According to PET-OMat-S (machine-learned potential), As_Sb in Ba2SbTe5 [I4mm] (substituted fraction x = 1/4) has a ΔE_sub of 0.3 eV.
At the LC-ωPBE level, Ru_V in TaVO5 [Pnma] (substituted fraction x = 1/4) shows a calculated highest occupied to lowest unoccupied eigenvalue gap of 7.157 eV, a total spin moment m_s of the cell of 1 μB and a highest spin magnetic moment among all atomic sites of 0.495 μB.
At the r2SCAN+rVV10 level, Na3NbS4 [P-42_1c] shows a crystal density of 2.68 g/cc, an energy above the lowest-energy combination of other phases of 18 meV atom⁻¹ and an E_coh of 4.10 eV atom⁻¹.
At the HSE06 level, scheelite-type YVO4 (uniaxial [001] strain of +1%) shows a calculated E_g^dir of 4.410 eV. In experiments on unstrained YVO4 (I41/amd), the band gap is 3.8 eV.
At the r2SCAN level, Ta6Nb3Ru [P2_1/m] shows a Ta 5d PDOS per atom integrated over occupied states of 3.9, a band center ε_5d − E_F of occupied Ta states of -1.90 eV, a Nb 4d PDOS per atom integrated over occupied states of 4.3, a band center ε_4d − E_F of occupied Nb states of -1.78 eV, a Ru 4d PDOS per atom integrated over occupied states of 7.3 and a band center ε_4d − E_F of occupied Ru states of -2.93 eV.
According to PET-OMat-S (machine-learned potential), Ag3ZrSe4 [Pc] has a compression modulus of 24 GPa.
At the r2SCAN level, BaSn(AsO4)2 [P-3] shows a ⟨V_Bader⟩(Ba) of 25.2 Å3, a ⟨V_Bader⟩(Sn) of 9.6 Å3, a ⟨V_Bader⟩(As) of 7.8 Å3 and a ⟨V_Bader⟩(O) of 15.8 Å3.
According to r2SCAN+rVV10, Ba3Mg2Sb4 [C2/m] (at a temperature of 600 K) (remark: metallic, and in good metals electrons carry most of the heat; the lattice part leaves out scattering by electrons, so may be too high) has a κ_L along a of 0.94 W/m-K, a lattice thermal conductivity κ_l in the b direction of 1.2 W/m-K and a κ_ph ∥ c of 0.91 W/m-K.
At the r2SCAN level, Ba2Pd6Sb [C2/m] shows an absolute value of the nuclear quadrupole coupling constant of antimony of 29.3 MHz and a max. NQR freq. (Sb) of 8.11 MHz.
According to r2SCAN, KAgNpS3 [Cmcm] has a B/G of 1.73, a P-wave velocity V_P of 3.33 km/s, a shear-wave speed c_s of 1.90 km/s, a Debye velocity of 2.12 km/s, a Debye temperature θ_D of 215 K and a minimum lattice contribution to the thermal conductivity of 0.46 W/m-K.
At the r2SCAN level, MnPt9Sn2 [P4/mmm] shows a total magnetic moment per atom of 0.4 μB per atom.
According to r2SCAN, MnZn2 [I4_1/amd] has a max. atomic-sphere spin moment m_s of 3.55 μB, an average spin splitting in the highest 1 eV of occupied states of 0.216 eV, an average spin splitting in the lowest 1 eV of unoccupied states of 0.25 eV, a largest transport spin polarization of 28 % and an energy of the most stable non-altermagnetic spin configuration with respect to the most stable altermagnetic one of 8.2 meV per magnetic atom.